DFT results

formula, symmetry, functional, remark, magnetic moment [μB per formula unit]
triclinic K1 O4 Sr1 Ta1, "P1, triclinic", HSE06, -, 0.00
hexagonal S1 Ti1, "P-6m2, hexagonal", r2SCAN, -, 0.00
monoclinic Ho2 S2 Se1, "C2, monoclinic", r2SCAN+rVV10, 4f moments left out, 0.00
triclinic O32 Th1 Zr15, "P1, triclinic", PBE0, -, 0.00
monoclinic Ca4 Fe1 O5, "C2/m, monoclinic", r2SCAN+U, -, 0.00
Pa3UN6, P2/m, PBE, -, 0.00
tetragonal Be1 Co1 Ni4, "P4/mmm, tetragonal", r2SCAN, -, 0.00
Tb2PbO, P4/nmm, r2SCAN, 4f moments left out, 0.00
AgSbSe, Pnma, r2SCAN+rVV10, -, 0.00
tetragonal Ce1 Nb1 Si1, "P4/nmm, tetragonal", r2SCAN, -, 1.57
cubic Dy1 Hg1 Pb1, "F-43m, cubic", LDA, another spin order may be lower, 4.38
hexagonal Ga1 Pt2 V1, "P63/mmc, hexagonal", mBEEF, another spin order may be lower, 1.38